First-principles data

r2SCAN run on Ba8In3 (Pm-3m) finished: mean atoms-in-molecules (AIM) basin volume for Ba = 47.9 Å3, mean atoms-in-molecules (AIM) basin volume for In = 73.6 Å3
r2SCAN run on TlGeTaS5 (P-1) finished: mean atoms-in-molecules (AIM) basin volume for Tl = 32.1 Å3, mean atoms-in-molecules (AIM) basin volume for Ge = 12.5 Å3, mean atoms-in-molecules (AIM) basin volume for Ta = 12.1 Å3, mean atoms-in-molecules (AIM) basin volume for S = 27.9 Å3
r2SCAN run on LaNbRu2 (P4/mmm) finished: mean atoms-in-molecules (AIM) basin volume for La = 20.4 Å3, mean atoms-in-molecules (AIM) basin volume for Nb = 13.1 Å3, mean atoms-in-molecules (AIM) basin volume for Ru = 20.8 Å3
r2SCAN run on Zn13In (Fm-3c) finished: mean atoms-in-molecules (AIM) basin volume for Zn = 15.1 Å3, mean atoms-in-molecules (AIM) basin volume for In = 25.9 Å3
r2SCAN run on HfZr5N4 (C2/m) finished: mean atoms-in-molecules (AIM) basin volume for Hf = 11.0 Å3, mean atoms-in-molecules (AIM) basin volume for Zr = 16.8 Å3, mean atoms-in-molecules (AIM) basin volume for N = 12.4 Å3
r2SCAN run on La2Cu3Ga2 (C2/m) finished: mean atoms-in-molecules (AIM) basin volume for La = 23.9 Å3, mean atoms-in-molecules (AIM) basin volume for Cu = 17.9 Å3, mean atoms-in-molecules (AIM) basin volume for Ga = 22.6 Å3
r2SCAN run on La8ZnIn2 (C2/m) finished: mean atoms-in-molecules (AIM) basin volume for La = 30.8 Å3, mean atoms-in-molecules (AIM) basin volume for Zn = 31.8 Å3, mean atoms-in-molecules (AIM) basin volume for In = 39.7 Å3
r2SCAN run on Hf4AuC2Sb (P-6m2) finished: mean atoms-in-molecules (AIM) basin volume for Hf = 13.2 Å3, mean atoms-in-molecules (AIM) basin volume for Au = 26.2 Å3, mean atoms-in-molecules (AIM) basin volume for C = 14.3 Å3, mean atoms-in-molecules (AIM) basin volume for Sb = 26.9 Å3
r2SCAN+rVV10 run on PHSF2 (P2_1/c) finished: mean atoms-in-molecules (AIM) basin volume for P = 5.7 Å3, mean atoms-in-molecules (AIM) basin volume for H = 9.0 Å3, mean atoms-in-molecules (AIM) basin volume for S = 33.8 Å3, mean atoms-in-molecules (AIM) basin volume for F = 15.2 Å3
r2SCAN run on Y3Mg3Cu2Au (P-62m) finished: mean atoms-in-molecules (AIM) basin volume for Y = 18.3 Å3, mean atoms-in-molecules (AIM) basin volume for Mg = 8.5 Å3, mean atoms-in-molecules (AIM) basin volume for Cu = 35.9 Å3, mean atoms-in-molecules (AIM) basin volume for Au = 44.5 Å3
r2SCAN run on Ruddlesden–Popper NaSmTiO4 (P4/nmm) finished: mean atoms-in-molecules (AIM) basin volume for Na = 9.0 Å3, mean atoms-in-molecules (AIM) basin volume for Sm = 14.8 Å3, mean atoms-in-molecules (AIM) basin volume for Ti = 7.0 Å3, mean atoms-in-molecules (AIM) basin volume for O = 14.4 Å3
r2SCAN+rVV10 run on GdOBr (P4/nmm) finished: mean atoms-in-molecules (AIM) basin volume for Gd = 15.6 Å3, mean atoms-in-molecules (AIM) basin volume for O = 12.1 Å3, mean atoms-in-molecules (AIM) basin volume for Br = 33.4 Å3
r2SCAN run on ZnScRhO4 (Imma) finished: mean atoms-in-molecules (AIM) basin volume for Zn = 11.0 Å3, mean atoms-in-molecules (AIM) basin volume for Sc = 8.1 Å3, mean atoms-in-molecules (AIM) basin volume for Rh = 11.9 Å3, mean atoms-in-molecules (AIM) basin volume for O = 12.1 Å3
r2SCAN run on HfVGe (P4/nmm) finished: mean atoms-in-molecules (AIM) basin volume for Hf = 15.5 Å3, mean atoms-in-molecules (AIM) basin volume for V = 12.3 Å3, mean atoms-in-molecules (AIM) basin volume for Ge = 21.6 Å3
r2SCAN run on NbP2S8 (P-4n2) finished: mean atoms-in-molecules (AIM) basin volume for Nb = 12.2 Å3, mean atoms-in-molecules (AIM) basin volume for P = 10.0 Å3, mean atoms-in-molecules (AIM) basin volume for S = 29.8 Å3
r2SCAN run on FrIrF6 (C2/m) finished: mean atoms-in-molecules (AIM) basin volume for Fr = 41.1 Å3, mean atoms-in-molecules (AIM) basin volume for Ir = 10.9 Å3, mean atoms-in-molecules (AIM) basin volume for F = 16.5 Å3
r2SCAN run on Sr2Zn3In5 (Ibam) finished: mean atoms-in-molecules (AIM) basin volume for Sr = 21.0 Å3, mean atoms-in-molecules (AIM) basin volume for Zn = 21.7 Å3, mean atoms-in-molecules (AIM) basin volume for In = 28.2 Å3
r2SCAN+rVV10 run on KTlNbCl6 (P-31c) finished: mean atoms-in-molecules (AIM) basin volume for K = 21.9 Å3, mean atoms-in-molecules (AIM) basin volume for Tl = 33.4 Å3, mean atoms-in-molecules (AIM) basin volume for Nb = 12.1 Å3, mean atoms-in-molecules (AIM) basin volume for Cl = 32.8 Å3
r2SCAN run on Hf2GaN (R-3m) finished: mean atoms-in-molecules (AIM) basin volume for Hf = 13.7 Å3, mean atoms-in-molecules (AIM) basin volume for Ga = 22.2 Å3, mean atoms-in-molecules (AIM) basin volume for N = 11.8 Å3
r2SCAN run on Re7B3 (P6_3mc) finished: mean atoms-in-molecules (AIM) basin volume for Re = 13.9 Å3, mean atoms-in-molecules (AIM) basin volume for B = 7.4 Å3
r2SCAN run on LaCoGa3 (I4mm) finished: mean atoms-in-molecules (AIM) basin volume for La = 22.0 Å3, mean atoms-in-molecules (AIM) basin volume for Co = 16.3 Å3, mean atoms-in-molecules (AIM) basin volume for Ga = 18.8 Å3
r2SCAN+U run on Ba2CuIr3O12 (P-1) finished: mean atoms-in-molecules (AIM) basin volume for Ba = 24.2 Å3, mean atoms-in-molecules (AIM) basin volume for Cu = 9.2 Å3, mean atoms-in-molecules (AIM) basin volume for Ir = 10.8 Å3, mean atoms-in-molecules (AIM) basin volume for O = 11.9 Å3
r2SCAN run on V13Cr3 (Amm2) finished: mean atoms-in-molecules (AIM) basin volume for V = 12.8 Å3, mean atoms-in-molecules (AIM) basin volume for Cr = 14.3 Å3
r2SCAN run on Ag2PdPt3S8 (P2/m) finished: mean atoms-in-molecules (AIM) basin volume for Ag = 20.4 Å3, mean atoms-in-molecules (AIM) basin volume for Pd = 14.3 Å3, mean atoms-in-molecules (AIM) basin volume for Pt = 17.3 Å3, mean atoms-in-molecules (AIM) basin volume for S = 20.6 Å3
r2SCAN run on CrPd3Cu2 (Cmmm) finished: mean atoms-in-molecules (AIM) basin volume for Cr = 10.7 Å3, mean atoms-in-molecules (AIM) basin volume for Pd = 16.3 Å3, mean atoms-in-molecules (AIM) basin volume for Cu = 11.3 Å3
r2SCAN run on La5Zn2Sn (I4/mcm) finished: mean atoms-in-molecules (AIM) basin volume for La = 28.9 Å3, mean atoms-in-molecules (AIM) basin volume for Zn = 30.0 Å3, mean atoms-in-molecules (AIM) basin volume for Sn = 43.3 Å3
r2SCAN+U+rVV10 run on NiGa2Cl8 (C2/c) finished: mean atoms-in-molecules (AIM) basin volume for Ni = 10.2 Å3, mean atoms-in-molecules (AIM) basin volume for Ga = 10.9 Å3, mean atoms-in-molecules (AIM) basin volume for Cl = 29.6 Å3
r2SCAN run on Rh2PdSn (I4/mmm) finished: mean atoms-in-molecules (AIM) basin volume for Rh = 15.9 Å3, mean atoms-in-molecules (AIM) basin volume for Pd = 15.2 Å3, mean atoms-in-molecules (AIM) basin volume for Sn = 14.8 Å3
r2SCAN run on Zn6Ga8Sn (R-3) finished: mean atoms-in-molecules (AIM) basin volume for Zn = 16.1 Å3, mean atoms-in-molecules (AIM) basin volume for Ga = 17.7 Å3, mean atoms-in-molecules (AIM) basin volume for Sn = 25.8 Å3
r2SCAN+U run on K4U3MoO12 (I4/mmm) finished: mean atoms-in-molecules (AIM) basin volume for K = 17.8 Å3, mean atoms-in-molecules (AIM) basin volume for U = 14.3 Å3, mean atoms-in-molecules (AIM) basin volume for Mo = 13.2 Å3, mean atoms-in-molecules (AIM) basin volume for O = 14.7 Å3
r2SCAN run on K5Tl3O (Cmcm) finished: mean atoms-in-molecules (AIM) basin volume for K = 25.8 Å3, mean atoms-in-molecules (AIM) basin volume for Tl = 49.7 Å3, mean atoms-in-molecules (AIM) basin volume for O = 24.8 Å3
r2SCAN run on NaCoNp2S4 (Cmcm) finished: mean atoms-in-molecules (AIM) basin volume for Na = 10.8 Å3, mean atoms-in-molecules (AIM) basin volume for Co = 13.7 Å3, mean atoms-in-molecules (AIM) basin volume for Np = 20.6 Å3, mean atoms-in-molecules (AIM) basin volume for S = 29.8 Å3